Compound & Symmetry & Functional & Remark & Result \\
\hline
α-aluminum trihydride & - & MS2 & - & unit cell volume (hexagonal axes, Z = 6) 196.1 Å³; volume per atom 8.170 Å³ \\
Hf$_2$SnO$_6$ & C2/m & r²SCAN+U & - & cell volume 204.5 Å³; number of formula units Z 2; volume per atom 11.36 Å³ \\
MgAu$_2$SiTe$_4$ & I-42m & GGA-PBEsol & - & unit cell volume (Z = 2) 483.7 Å³ \\
BaFe$_2$S$_3$ & Cmcm & r²SCAN & - & volume of the conventional unit cell 541.7 Å³; number of atoms in the cell 24 \\
BeMg$_2$ZnS$_4$ & P-42m & GGA-PBEsol & - & conventional cell volume 155.0 Å³; number of atoms in the cell 8 \\
SnGe$_2$Te$_2$Se & P1 & GGA-PBEsol & - & unit cell volume (Z = 2) 319.8 Å³ \\
TiW & P2$_1$/m & r²SCAN & - & volume of the unit cell 64.43 Å³; number of atoms in the cell 4 \\
PdAu & R-3m & GGA-PBE & - & unit cell volume (hexagonal axes, Z = 3) 100.5 Å³ \\
NaFeMnO4 & Imma & PBE+U & - & cell volume 324.8 Å³; number of atoms in the cell 28 \\
BaZnSb & P3m1 & r²SCAN+rVV10 & - & conventional cell volume (Z = 1) 91.29 Å³; volume per atom 30.43 Å³ \\
Mn$_4$Se$_2$STe & I-42m & r²SCAN & not the ground state & conventional cell volume 423.9 Å³; number of formula units Z 2 \\
dinickel boride & I4/mcm & r²SCAN & - & volume of the conventional unit cell 102.4 Å³; number of atoms in the cell 12 \\